{"compound": "Au2 Mg3 Pt1 Y3", "space_group": "#189", "method": "DFT-r2SCAN", "energy above hull [meV/atom]": 10, "cohesive energy [eV/atom]": 4.16, "states at Fermi level [per eV per atom]": 0.84, "unenhanced Sommerfeld coefficient [mJ/(mol K²)]": 17.82, "density [g/cm³]": 7.71, "formation energy with spin-orbit coupling [eV/atom]": -0.838}
{"compound": "Ca1 Y1 Zn1", "space_group": "#107", "method": "DFT-r2SCAN", "energy above hull [meV/atom]": 75, "cohesive energy [eV/atom]": 2.74, "states at Fermi level [per eV per atom]": 0.84, "unenhanced Sommerfeld coefficient [mJ/(mol K²)]": 5.94, "density [g/cm³]": 3.81}
{"compound": "Ga1 La5 Mg4", "space_group": "#123", "method": "DFT-r2SCAN", "energy above hull [meV/atom]": 23, "cohesive energy [eV/atom]": 3.16, "states at Fermi level [per eV per atom]": 0.81, "unenhanced Sommerfeld coefficient [mJ/(mol K²)]": 19.1, "density [g/cm³]": 4.67}
{"compound": "B6 Ga3 Ni20", "space_group": "#225", "method": "DFT-r2SCAN", "energy above hull [meV/atom]": 0.0, "cohesive energy [eV/atom]": 5.10, "states at Fermi level [per eV per atom]": 0.44, "unenhanced Sommerfeld coefficient [mJ/(mol K²)]": 29.9, "density [g/cm³]": 8.55}
{"compound": "Cu1 I6 K1 Sb1", "space_group": "#5", "method": "r²SCAN+U+rVV10", "energy above hull [meV/atom]": 86, "states at Fermi level [per eV per atom]": 0.35, "unenhanced Sommerfeld coefficient [mJ/(mol K²)]": 7.38, "density [g/cm³]": 4.43, "formation energy with spin-orbit coupling [eV/atom]": -0.540}
{"compound": "Al4 Mn1 Ru5", "space_group": "#123", "method": "DFT-r2SCAN", "energy above hull [meV/atom]": 25, "cohesive energy [eV/atom]": 5.51, "states at Fermi level [per eV per atom]": 0.62, "unenhanced Sommerfeld coefficient [mJ/(mol K²)]": 14.6, "density [g/cm³]": 8.37}
{"compound": "CuInTeS", "space_group": "R3m", "method": "r²SCAN+rVV10", "energy above hull [meV/atom]": 102, "cohesive energy [eV/atom]": 3.47, "states at Fermi level [per eV per atom]": 0.22, "unenhanced Sommerfeld coefficient [mJ/(mol K²)]": 2.08, "density [g/cm³]": 5.49, "formation energy with spin-orbit coupling [eV/atom]": -0.379}
{"compound": "Ag2 Ba1 Sb2 Sn1", "space_group": "#164", "method": "r²SCAN+rVV10", "energy above hull [meV/atom]": 95, "cohesive energy [eV/atom]": 3.33, "states at Fermi level [per eV per atom]": 0.06, "unenhanced Sommerfeld coefficient [mJ/(mol K²)]": 0.84, "density [g/cm³]": 7.18, "formation energy with spin-orbit coupling [eV/atom]": -0.389}
{"compound": "NiPtGa2", "space_group": "C2/m", "method": "DFT-r2SCAN", "energy above hull [meV/atom]": 110, "cohesive energy [eV/atom]": 4.45, "states at Fermi level [per eV per atom]": 0.40, "unenhanced Sommerfeld coefficient [mJ/(mol K²)]": 3.80, "density [g/cm³]": 11.02, "formation energy with spin-orbit coupling [eV/atom]": -0.429}
{"compound": "Au1 La1 Rh1 Si2", "space_group": "#119", "method": "DFT-r2SCAN", "energy above hull [meV/atom]": 99, "cohesive energy [eV/atom]": 5.24, "states at Fermi level [per eV per atom]": 0.65, "unenhanced Sommerfeld coefficient [mJ/(mol K²)]": 7.65, "density [g/cm³]": 8.89, "formation energy with spin-orbit coupling [eV/atom]": -0.834}
{"compound": "AlP3", "space_group": "R-3m", "method": "DFT-r2SCAN", "energy above hull [meV/atom]": 135, "cohesive energy [eV/atom]": 3.67, "states at Fermi level [per eV per atom]": 0.03, "unenhanced Sommerfeld coefficient [mJ/(mol K²)]": 0.32, "density [g/cm³]": 2.91}
{"compound": "Au4 Zr1", "space_group": "#62", "method": "DFT-r2SCAN", "energy above hull [meV/atom]": 0.0, "cohesive energy [eV/atom]": 4.34, "states at Fermi level [per eV per atom]": 0.36, "unenhanced Sommerfeld coefficient [mJ/(mol K²)]": 4.20, "density [g/cm³]": 16.16, "formation energy with spin-orbit coupling [eV/atom]": -0.483}
{"compound": "P2 Sc1 Y1", "space_group": "#166", "method": "DFT-r2SCAN", "energy above hull [meV/atom]": 20, "cohesive energy [eV/atom]": 5.49, "states at Fermi level [per eV per atom]": 0.09, "unenhanced Sommerfeld coefficient [mJ/(mol K²)]": 0.88, "density [g/cm³]": 3.90}
{"compound": "NbReSi", "space_group": "Ima2", "method": "DFT-r2SCAN", "energy above hull [meV/atom]": 0.0, "cohesive energy [eV/atom]": 6.79, "states at Fermi level [per eV per atom]": 0.43, "unenhanced Sommerfeld coefficient [mJ/(mol K²)]": 3.03, "density [g/cm³]": 11.36, "formation energy with spin-orbit coupling [eV/atom]": -0.553}
{"compound": "In1 Ru3 Zr2", "space_group": "#123", "method": "DFT-r2SCAN", "energy above hull [meV/atom]": 31, "cohesive energy [eV/atom]": 5.99, "states at Fermi level [per eV per atom]": 0.39, "unenhanced Sommerfeld coefficient [mJ/(mol K²)]": 5.46, "density [g/cm³]": 9.77}
{"compound": "VZn13", "space_group": "C2/m", "method": "DFT-r2SCAN", "energy above hull [meV/atom]": 23, "cohesive energy [eV/atom]": 1.71, "states at Fermi level [per eV per atom]": 0.26, "unenhanced Sommerfeld coefficient [mJ/(mol K²)]": 8.7, "density [g/cm³]": 7.24}